DFT results

Crystal & Symmetry & Method & Result \\
\hline
Sc4RhPt2Zn & R-3m & DFT-r2SCAN & field gradient Vzz (Zn) -0.03 ×10²¹ V/m² \\
W3MoTe6Se2 & P-6m2 & r²SCAN+rVV10 & field gradient Vzz (Mo) -9.21 ×10²¹ V/m²; field gradient's asymmetry (Mo) 0.00; quadrupole coupling size (Mo) 4.90 MHz; highest NQR line (Mo) 1.47 MHz; field gradient Vzz (Se) -11.4 ×10²¹ V/m²; field gradient's asymmetry (Se) 0.00 \\
trirutile-type Li2TiF6 & - & DFT-r2SCAN & field gradient Vzz (Li) 0.043 ×10²¹ V/m²; field gradient's asymmetry (Li) 0.85; quadrupole coupling size (Li) 0.041 MHz; highest NQR line (Li) 0.023 MHz; field gradient Vzz (Ti) -1.54 ×10²¹ V/m²; field gradient's asymmetry (Ti) 0.64 \\
Ba3PdAu3 & Imm2 & DFT-r2SCAN & field gradient Vzz (Pd) 9.49 ×10²¹ V/m²; field gradient's asymmetry (Pd) 0.18; quadrupole coupling size (Pd) 151 MHz; highest NQR line (Pd) 45.1 MHz \\
HfNbGeC & P-3m1 & DFT-r2SCAN & field gradient Vzz (Hf) 4.61 ×10²¹ V/m²; field gradient's asymmetry (Hf) 0.00; quadrupole coupling size (Hf) 376 MHz; highest NQR line (Hf) 80.5 MHz; field gradient Vzz (Nb) -1.42 ×10²¹ V/m²; field gradient's asymmetry (Nb) 0.00 \\
RaBrF & P4/nmm & r²SCAN+rVV10 & field gradient Vzz (Ra) 7.33 ×10²¹ V/m²; field gradient's asymmetry (Ra) 0.00; field gradient Vzz (Br) -1.42 ×10²¹ V/m²; field gradient's asymmetry (Br) 0.00; quadrupole coupling size (Br) 10.6 MHz; highest NQR line (Br) 5.31 MHz \\
C10H10CoF6O5 & P-1 & r²SCAN+rVV10 & field gradient Vzz (Co) 11.9 ×10²¹ V/m²; field gradient's asymmetry (Co) 0.56; quadrupole coupling size (Co) 121 MHz; highest NQR line (Co) 25.1 MHz \\
Au4Ga & Cmmm & DFT-r2SCAN & field gradient Vzz (Ga) -4.44 ×10²¹ V/m²; field gradient's asymmetry (Ga) 0.67; quadrupole coupling size (Ga) 18.3 MHz; highest NQR line (Ga) 9.84 MHz \\
Y3Ni2Zn4 & C2/m & DFT-r2SCAN & field gradient Vzz (Ni) 5.66 ×10²¹ V/m²; field gradient's asymmetry (Ni) 0.30; quadrupole coupling size (Ni) 22.2 MHz; highest NQR line (Ni) 11.3 MHz \\
LaMg5Ga2 & Immm & DFT-r2SCAN & field gradient Vzz (La) 11.5 ×10²¹ V/m²; field gradient's asymmetry (La) 0.05; quadrupole coupling size (La) 57.4 MHz; highest NQR line (La) 12.3 MHz; field gradient Vzz (Ga) -1.35 ×10²¹ V/m²; field gradient's asymmetry (Ga) 0.16 \\
C13H13NOS & Pc & r²SCAN+rVV10 & field gradient Vzz (O) 14.3 ×10²¹ V/m²; field gradient's asymmetry (O) 0.72; quadrupole coupling size (O) 8.84 MHz; highest NQR line (O) 2.45 MHz; field gradient Vzz (N) -7.64 ×10²¹ V/m²; field gradient's asymmetry (N) 0.30 \\
GdYb(PO4)2 & I-4m2 & DFT-r2SCAN & field gradient Vzz (Gd) -5.08 ×10²¹ V/m²; field gradient's asymmetry (Gd) 0.00; quadrupole coupling size (Gd) 156 MHz; highest NQR line (Gd) 77.9 MHz \\
KMoO2(AsO4) & Pnma & DFT-r2SCAN & field gradient Vzz (K) 2.83 ×10²¹ V/m²; field gradient's asymmetry (K) 0.38; quadrupole coupling size (K) 4.13 MHz; highest NQR line (K) 2.11 MHz; field gradient Vzz (Mo) -8.20 ×10²¹ V/m²; field gradient's asymmetry (Mo) 0.70 \\
Pt2CdSi & Pmmn & DFT-r2SCAN & field gradient Vzz (Cd) -8.22 ×10²¹ V/m²; field gradient's asymmetry (Cd) 0.41; field gradient Vzz (Si) 1.50 ×10²¹ V/m²; field gradient's asymmetry (Si) 0.98 \\
MgRhCuIn & Pmmm & DFT-r2SCAN & field gradient Vzz (Cu) 2.87 ×10²¹ V/m²; field gradient's asymmetry (Cu) 0.27; quadrupole coupling size (Cu) 15.3 MHz; highest NQR line (Cu) 7.73 MHz; field gradient Vzz (In) -9.87 ×10²¹ V/m²; field gradient's asymmetry (In) 0.04 \\
RbNa2YCl6 & R3 & r²SCAN+rVV10 & field gradient Vzz (Rb) 3.05 ×10²¹ V/m²; field gradient's asymmetry (Rb) 0.00; quadrupole coupling size (Rb) 9.85 MHz; highest NQR line (Rb) 4.93 MHz; field gradient Vzz (Y) -0.52 ×10²¹ V/m²; field gradient's asymmetry (Y) 0.00 \\
RbTl2AuO2 & Pnnm & r²SCAN+rVV10 & field gradient Vzz (O) 8.17 ×10²¹ V/m²; field gradient's asymmetry (O) 0.34; quadrupole coupling size (O) 5.06 MHz; highest NQR line (O) 1.49 MHz \\
Y2IrAu3Al4 & P-4m2 & DFT-r2SCAN & field gradient Vzz (Y) 3.03 ×10²¹ V/m²; field gradient's asymmetry (Y) 0.56 \\
La2Pt6SnSi & Pmmn & DFT-r2SCAN & field gradient Vzz (Si) -2.01 ×10²¹ V/m²; field gradient's asymmetry (Si) 0.32 \\
PtCrHfO6 & P42nm & DFT-r2SCAN & field gradient Vzz (Cr) -7.06 ×10²¹ V/m²; field gradient's asymmetry (Cr) 0.53; quadrupole coupling size (Cr) 25.6 MHz; highest NQR line (Cr) 13.4 MHz; field gradient Vzz (Hf) 13.7 ×10²¹ V/m²; field gradient's asymmetry (Hf) 0.52 \\
CaIrTeO6 & P-31c & DFT-r2SCAN & field gradient Vzz (O) -12.3 ×10²¹ V/m²; field gradient's asymmetry (O) 0.68; quadrupole coupling size (O) 7.64 MHz; highest NQR line (O) 2.13 MHz \\
TlSbB2O6 & Cc & DFT-r2SCAN & field gradient Vzz (Tl) -7.39 ×10²¹ V/m²; field gradient's asymmetry (Tl) 0.27; field gradient Vzz (Sb) -7.55 ×10²¹ V/m²; field gradient's asymmetry (Sb) 0.78; quadrupole coupling size (Sb) 99.1 MHz; highest NQR line (Sb) 27.2 MHz \\
Mg5MnSe6 & C2/m & DFT-r2SCAN & field gradient Vzz (Mn) -0.018 ×10²¹ V/m²; field gradient's asymmetry (Mn) 0.33; quadrupole coupling size (Mn) 0.147 MHz; highest NQR line (Mn) 0.043 MHz \\
LaMg11Pd & C2/m & DFT-r2SCAN & field gradient Vzz (La) 4.50 ×10²¹ V/m²; field gradient's asymmetry (La) 0.58; quadrupole coupling size (La) 22.4 MHz; highest NQR line (La) 4.64 MHz; field gradient Vzz (Pd) -3.02 ×10²¹ V/m²; field gradient's asymmetry (Pd) 0.71 \\
Sr2Ag3AuAl4 & P-4m2 & DFT-r2SCAN & field gradient Vzz (Sr) 1.20 ×10²¹ V/m²; field gradient's asymmetry (Sr) 0.10; quadrupole coupling size (Sr) 8.85 MHz; highest NQR line (Sr) 1.47 MHz \\
Mn2Si(P2O7)2 & C2/c & r²SCAN+U & field gradient Vzz (Mn) -5.69 ×10²¹ V/m²; field gradient's asymmetry (Mn) 0.08; quadrupole coupling size (Mn) 45.4 MHz; highest NQR line (Mn) 13.6 MHz; field gradient Vzz (Si) -1.12 ×10²¹ V/m²; field gradient's asymmetry (Si) 0.63 \\
LiBaPO4 & P31c & DFT-r2SCAN & field gradient Vzz (Li) 0.068 ×10²¹ V/m²; field gradient's asymmetry (Li) 0.01; quadrupole coupling size (Li) 0.065 MHz; highest NQR line (Li) 0.033 MHz; field gradient Vzz (Ba) -13.3 ×10²¹ V/m²; field gradient's asymmetry (Ba) 0.01 \\
HfNi7 & Fm-3m & DFT-r2SCAN & field gradient Vzz (Hf) 0.00 ×10²¹ V/m² \\
BaFe2Nb2(PO4)6 & P21/c & r²SCAN+U & field gradient Vzz (Nb) -1.46 ×10²¹ V/m²; field gradient's asymmetry (Nb) 0.53; quadrupole coupling size (Nb) 11.3 MHz; highest NQR line (Nb) 1.84 MHz \\
La2Ru2Ge2C & C2/m & DFT-r2SCAN & field gradient Vzz (C) -3.25 ×10²¹ V/m²; field gradient's asymmetry (C) 0.23 \\
Ni2CuAl2 & C2/c & DFT-r2SCAN & field gradient Vzz (Ni) -4.30 ×10²¹ V/m²; field gradient's asymmetry (Ni) 0.56; quadrupole coupling size (Ni) 16.9 MHz; highest NQR line (Ni) 8.86 MHz; field gradient Vzz (Cu) 3.91 ×10²¹ V/m²; field gradient's asymmetry (Cu) 0.05 \\
LaMgFeAl2 & P4/mmm & DFT-r2SCAN & field gradient Vzz (La) -0.02 ×10²¹ V/m²; field gradient Vzz (Mg) -2.66 ×10²¹ V/m²; field gradient's asymmetry (Mg) 0.00; quadrupole coupling size (Mg) 12.8 MHz; highest NQR line (Mg) 3.84 MHz; field gradient Vzz (Fe) 0.30 ×10²¹ V/m² \\